Calculated properties

r2SCAN+rVV10, harmonic, at constant volume predicts that hexagonal Lu<sub>2</sub>ZnSe<sub>4</sub> in P6<sub>3</sub>mc, No. 186 has a harmonic heat capacity at 298 K by r2SCAN of 168.0 J/(mol K).

r2SCAN+U gives monoclinic V<sub>5</sub>O<sub>12</sub> in C2, No. 5 a vibrational entropy (50 K) of 36 J/(mol K), a vibrational entropy (100 K) of 99 J/(mol K), a vibrational entropy (200 K) of 230 J/(mol K), a vibrational entropy (298 K) of 338 J/(mol K), a vibrational entropy (600 K) of 581 J/(mol K) and a vibrational entropy (1000 K) of 782 J/(mol K).

r²SCAN predicts that tetragonal Sc<sub>5</sub>Mg<sub>2</sub>Pd<sub>2</sub>In in P4/mbm, No. 127 has an energy above hull of 62 meV/atom, a cohesive energy of 3.89 eV/atom, a states at Fermi level of 0.73 per eV per atom, an unenhanced Sommerfeld coefficient of 17.1 mJ/(mol K²) and a density of 4.45 g/cm³.

r²SCAN predicts that V3FeRu2 in P4/mmm has an energy above hull of 76 meV/atom, a cohesive energy of 5.44 eV/atom, a states at Fermi level of 1.03 per eV per atom, an unenhanced Sommerfeld coefficient of 14.52 mJ/(mol K²) and a density of 8.74 g/cm³.

r²SCAN gives tetragonal Sr<sub>2</sub>NiAuN in P4/mmm, No. 123 an energy above hull of 35 meV/atom, a cohesive energy of 3.97 eV/atom, a states at Fermi level of 0.46 per eV per atom, an unenhanced Sommerfeld coefficient of 5.40 mJ/(mol K²), a density of 7.12 g/cm³ and a formation energy with spin-orbit coupling of -0.675 eV/atom.

r²SCAN predicts that tetragonal ScZrCo<sub>2</sub> in P4/mmm, No. 123 has an energy above hull of 5 meV/atom, a cohesive energy of 5.13 eV/atom, a states at Fermi level of 0.41 per eV per atom, an unenhanced Sommerfeld coefficient of 3.84 mJ/(mol K²) and a density of 6.59 g/cm³.

r²SCAN gives cubic TiCrRhGa in F-43m, No. 216 an energy above hull of 85 meV/atom, a cohesive energy of 4.63 eV/atom, a states at Fermi level of 0.77 per eV per atom, an unenhanced Sommerfeld coefficient of 7.24 mJ/(mol K²) and a density of 7.82 g/cm³.

r2SCAN+rVV10 gives melt-quenched amorphous Si<sub>0.87</sub>Ge<sub>0.13</sub>O<sub>2</sub> (remark: a learned potential made the glass; the cells have voids) a vibrational entropy at 300 K of 1.77 k_B per atom and a zero-point energy of 102 meV/atom.

r2SCAN, quasi-harmonic to first order, at constant pressure, with the electrons' part, if any predicts that orthorhombic ScCo<sub>2</sub>Sn<sub>2</sub> in Pmmn, No. 59 has a heat capacity at constant pressure at 300 K by r2SCAN of 122.0 J/(mol K).

PBEsol+DMFT predicts that rhombohedral W<sub>2</sub>CoAl<sub>3</sub> in R-3m, No. 166 (-1.5% biaxial strain parallel to (0001)) has an electronic heat capacity coefficient γ of 3.558 mJ/(mol K²).

PBEsol+DMFT predicts that the (100) surface of SrCo2PAs in I4mm (5.7 Å film) has an electronic heat capacity coefficient γ of 22.130 mJ/(mol K²).

r²SCAN predicts that InAlMoO6 in P42nm has an isochoric heat capacity (50 K) of 16.2 J/(mol K), an isochoric heat capacity (100 K) of 54.0 J/(mol K), an isochoric heat capacity (200 K) of 122.4 J/(mol K), an isochoric heat capacity (298 K) of 162.0 J/(mol K), an isochoric heat capacity (600 K) of 205.2 J/(mol K) and an isochoric heat capacity (1000 K) of 216.9 J/(mol K).

PBEsol+DMFT gives HfTaMn2 in Fm-3m an electronic heat capacity coefficient γ of 11.516 mJ/(mol K²).

PBEsol+DMFT gives the (100) face of tetragonal CoGaGe in P4/nmm, No. 129 (d<sub>slab</sub> = 3.9 Å) an electronic heat capacity coefficient γ of 11.754 mJ/(mol K²).

PBEsol+DMFT gives monoclinic Rh<sub>4</sub>Ni in C2/m, No. 12 an electronic heat capacity coefficient γ of 24.795 mJ/(mol K²).

PBEsol+DMFT predicts that cubic RuPtP in F-43m, No. 216 has an electronic heat capacity coefficient γ of 2.601 mJ/(mol K²).

PBEsol+DMFT predicts that tetragonal NbVAu<sub>2</sub> in P4/mmm, No. 123 (+1.5% biaxial strain parallel to (110)) has an electronic heat capacity coefficient γ of 16.848 mJ/(mol K²).

GGA-PBEsol gives NiO in P42/mmc a mean linear thermal expansion coefficient at 300 K of 5.314 10⁻⁶/K, a mean Grüneisen parameter at 300 K of 1.007, a heat capacity at constant pressure at 300 K of 37.00 J/(mol K) and an entropy at 298.15 K of 33.26 J/(mol K). When NiO (Fm-3m) is measured, the heat capacity is 10.6 cal/(mol K) (298 K) and the standard entropy is 38.58 J/(mol K) (298 K). When NiO (NaCl type, Fm-3m) is measured, the linear thermal expansion coefficient is 13.5 10⁻⁶/K (mean coefficient on heating, labelled alpha-1000). When NiO (trigonal, R-3m) is measured, the Grüneisen parameter is 1.391 (single crystal, 296 K, ultrasonic pulse).

PBEsol+DMFT predicts that trigonal PtSn<sub>2</sub>Nb<sub>2</sub>S<sub>10</sub> in P-3m1, No. 164 has an electronic heat capacity coefficient γ of 15.00 mJ/(mol K²).

r²SCAN predicts that Ti2RuIr in P4/mmm has an energy above hull of 31 meV/atom, a cohesive energy of 6.57 eV/atom, a states at Fermi level of 0.67 per eV per atom, an unenhanced Sommerfeld coefficient of 6.28 mJ/(mol K²), a density of 11.04 g/cm³ and a formation energy with spin-orbit coupling of -0.868 eV/atom.

r²SCAN gives tetragonal LaZnIn<sub>3</sub> in I4mm, No. 107 an energy above hull of 30 meV/atom, a cohesive energy of 2.99 eV/atom, a states at Fermi level of 0.20 per eV per atom, an unenhanced Sommerfeld coefficient of 2.40 mJ/(mol K²) and a density of 7.31 g/cm³.

r2SCAN, harmonic predicts that orthorhombic TiV<sub>2</sub>C<sub>2</sub> in Immm, No. 71 (element: C) has a ratio of the lowest phonon gap's upper edge to its lower (1 if there is no gap) by r2SCAN of 1.57, a zero-point energy by r2SCAN of 79.9 meV per atom, a vibrational entropy at 298 K by r2SCAN of 73.0 J/(mol K), a mean frequency of C's vibrations by r2SCAN of 641 cm⁻¹, a mean force constant of C by r2SCAN of 300 N/m and a root-mean-square displacement of C along one axis at 0 K by r2SCAN of 0.0491 Å.

r2SCAN+U+rVV10 predicts that CsZnFe2Cl8 in C2/m has an energy above hull of 101 meV/atom, a states at Fermi level of 0.64 per eV per atom, an unenhanced Sommerfeld coefficient of 18.0 mJ/(mol K²) and a density of 3.00 g/cm³.

r²SCAN gives orthorhombic Au<sub>2</sub>PdGa in Fmmm, No. 69 an energy above hull of 48 meV/atom, a cohesive energy of 3.73 eV/atom, a states at Fermi level of 0.31 per eV per atom, an unenhanced Sommerfeld coefficient of 2.92 mJ/(mol K²), a density of 14.52 g/cm³ and a formation energy with spin-orbit coupling of -0.288 eV/atom.